According to r2SCAN+rVV10, a CuAl$_{2}$(110)/ScAlN$_{2}$(010) [wurtzite (10-10)] stack has a minimum distance across the interface d$_{min}$ of 1.85 Å and an interfacial dipole shift of 2.77 eV.
At the r2SCAN+rVV10 level, a ZrC(100)/MgGeP$_{2}$(110) stack shows a minimum distance across the interface d$_{min}$ of 1.81 Å and an interfacial dipole shift of -0.13 eV.
At the r2SCAN+rVV10 level, P-43m Cu3VS4(100) on I41/amd TiO2(112) shows a minimum distance across the interface d$_{min}$ of 1.87 Å.
At the r2SCAN+rVV10 level, Pca21 HfO2(210) on P3121 GeO2(10-10) shows a minimum distance across the interface d$_{min}$ of 1.76 Å and an interfacial dipole shift of -2.77 eV.
According to r2SCAN+rVV10, Fm-3m ThSe(100) on Fd-3m Si(100) has a minimum distance across the interface d$_{min}$ of 2.64 Å and an interfacial dipole shift of -2.12 eV.
At the r2SCAN+rVV10 level, a Zr$_{3}$Al$_{3}$C$_{5}$(0001)/SrBi$_{2}$Ta$_{2}$O$_{9}$(100) stack, coincidence cell 2 shows a minimum distance across the interface d$_{min}$ of 1.75 Å and an interfacial dipole shift of -2.40 eV.
According to r2SCAN+rVV10, Pm-3m PrMg(111) on R-3 La4Ti3O12(0001) has a minimum distance across the interface d$_{min}$ of 2.04 Å and an interfacial dipole shift of 1.51 eV.
At the r2SCAN+rVV10 level, a CoGe(001)/MgAl$_{2}$O$_{4}$(100) stack shows a minimum distance across the interface d$_{min}$ of 1.84 Å.
At the r2SCAN+rVV10 level, a trigonal SiO$_{2}$(10$\bar{1}$0)/cubic ZnS(110) stack shows a minimum distance across the interface d$_{min}$ of 1.83 Å.
According to r2SCAN+rVV10, a Pd$_{7}$Se$_{4}$(110)/Ba$_{2}$CaWO$_{6}$(101) stack has a minimum distance across the interface d$_{min}$ of 2.10 Å and an interfacial dipole shift of 2.99 eV.
At the r2SCAN+rVV10 level, a TaAs$_{2}$(100)/SrF$_{2}$(111) stack shows a minimum distance across the interface d$_{min}$ of 2.05 Å and an interfacial dipole shift of 1.71 eV.
At the r2SCAN+rVV10 level, a NbO(100)/SiC(110) (F$\bar{4}$3m) stack shows a minimum distance across the interface d$_{min}$ of 1.77 Å and an interfacial dipole shift of -1.32 eV.
According to r2SCAN+rVV10, a Hf(10$\bar{1}$0)/MgWO$_{4}$(010) stack has a minimum distance across the interface d$_{min}$ of 2.07 Å and an interfacial dipole shift of 0.32 eV.
At the r2SCAN+rVV10 level, a Mn$_{3}$Ga(001)/cubic ZnS(100) stack shows a minimum distance across the interface d$_{min}$ of 2.31 Å and an interfacial dipole shift of -2.12 eV.
At the r2SCAN+rVV10 level, Fddd TiGe2(111) on R-3m TlBiS2(10-14) shows a minimum distance across the interface d$_{min}$ of 2.40 Å.
According to r2SCAN+rVV10, a Sr(10$\bar{1}$0)/Ba$_{2}$ZrO$_{4}$(001) stack has a minimum distance across the interface d$_{min}$ of 2.42 Å and an interfacial dipole shift of 1.98 eV.
According to r2SCAN+rVV10, a TaC(100)/HfO$_{2}$(010) (Pbca) stack has a minimum distance across the interface d$_{min}$ of 2.04 Å and an interfacial dipole shift of -1.52 eV.
According to r2SCAN+rVV10, a V$_{2}$AlC(0001)/GeSe(100) stack has a minimum distance across the interface d$_{min}$ of 2.42 Å and an interfacial dipole shift of 1.27 eV.
According to r2SCAN+rVV10, a NdGa$_{2}$(10$\bar{1}$2)/LiF(100) stack has a minimum distance across the interface d$_{min}$ of 2.52 Å and an interfacial dipole shift of 0.890 eV.
At the r2SCAN+rVV10 level, a SrMg(110)/Ca$_{4}$P$_{2}$O(001) stack shows a minimum distance across the interface d$_{min}$ of 2.72 Å and an interfacial dipole shift of 0.945 eV.
At the r2SCAN+rVV10 level, a HfW$_{2}$(111)/CrBr$_{3}$(0001) stack shows a minimum distance across the interface d$_{min}$ of 2.69 Å and an interfacial dipole shift of -1.87 eV.
At the r2SCAN+rVV10 level, a Pt(111)/Bi$_{2}$Te$_{2}$S(0001) stack shows a minimum distance across the interface d$_{min}$ of 2.54 Å.
According to r2SCAN+rVV10, a Cu$_{2}$ZnSnS$_{4}$(100)/CsPbCl$_{3}$(100) stack has a minimum distance across the interface d$_{min}$ of 2.32 Å.
At the r2SCAN+rVV10 level, a Pd$_{2}$Ge(10$\bar{1}$0)/SrS(100) stack shows a minimum distance across the interface d$_{min}$ of 2.53 Å and an interfacial dipole shift of 1.67 eV.
According to r2SCAN+rVV10, a NbIr(101)/NiS(10$\bar{1}$1) stack has a minimum distance across the interface d$_{min}$ of 2.32 Å.
According to r2SCAN+rVV10, a ScPt$_{3}$(100)/As$_{2}$Te$_{3}$(100) stack has a minimum distance across the interface d$_{min}$ of 2.36 Å and an interfacial dipole shift of 0.565 eV.
According to r2SCAN+rVV10, a Sb$_{2}$Te(0001)/KLaO$_{2}$(0001) stack has a minimum distance across the interface d$_{min}$ of 3.56 Å and an interfacial dipole shift of 2.45 eV.
At the r2SCAN+rVV10 level, a MgGeP$_{2}$(001)/LaSF(001) stack shows a minimum distance across the interface d$_{min}$ of 2.14 Å.
At the r2SCAN+rVV10 level, Cmcm ZrGe2(010) on Fm-3m Co2FeGa(110) shows a minimum distance across the interface d$_{min}$ of 2.38 Å.
At the r2SCAN+rVV10 level, a β-MoTe$_{2}$(001)/CaSe(100) stack shows a minimum distance across the interface d$_{min}$ of 3.66 Å and an interfacial dipole shift of 0.131 eV.
According to r2SCAN+rVV10, a Ni$_{3}$Se$_{2}$(10$\bar{1}$1)/CuFeO$_{2}$(01$\bar{1}$2) stack has a minimum distance across the interface d$_{min}$ of 1.98 Å and an interfacial dipole shift of -0.14 eV.
At the r2SCAN+rVV10 level, a WN(0001)/rhombohedral Al$_{2}$O$_{3}$(0001) stack shows a minimum distance across the interface d$_{min}$ of 2.44 Å and an interfacial dipole shift of 3.27 eV.